First-principles data

With r2SCAN, we obtain for beta-CdP2 (space group No. 96) an elastic constant (C11) of 90.3 GPa, an elastic constant (C12) of 45.6 GPa, an elastic constant (C13) of 45.9 GPa, an elastic constant (C33) of 106 GPa, an elastic constant (C44) of 31.0 GPa and an elastic constant (C66) of 41.4 GPa.

With r2SCAN, we obtain for La2RuPt3As4 (space group No. 115) a states at the Fermi level per eV per atom of its element (La 5d) of 0.24, a states at the Fermi level per eV per atom of its element (La 4f) of 0.045, a states at the Fermi level per eV per atom of its element (Ru 4d) of 0.70, a states at the Fermi level per eV per atom of its element (Pt 5d) of 0.17, a states at the Fermi level per eV per atom of its element (As 4s) of 0.024 and a states at the Fermi level per eV per atom of its element (As 4p) of 0.15.